Calculations on Tl3InO3 (P2_1/m) with r2SCAN+rVV10 yield a bulk modulus of 30 GPa.

With DFT (r2SCAN), we obtain for MgAl2GeN4 (I-42m) a bulk modulus of 190 GPa.

Calculations on La2Y7HgN9 (P4/mmm) with DFT (r2SCAN) yield a bulk modulus of 79 GPa.

With DFT (r2SCAN), we obtain for tungsten aluminum boride MAB phase a bulk modulus of 245 GPa.

With DFT (r2SCAN), we obtain for LiBiO2 (Iba2) a bulk modulus of 30 GPa.

Calculations on spinel MgV2O4 with PET-OMat-S (machine-learned potential) (remark: not the ground state) yield a bulk modulus of 161 GPa.

With DFT (r2SCAN), we obtain for Ir2CrGa (I4/mmm) a bulk modulus of 253 GPa.

With DFT (r2SCAN), we obtain for Mn2FeRh4Sb (I41/amd) a bulk modulus of 191 GPa.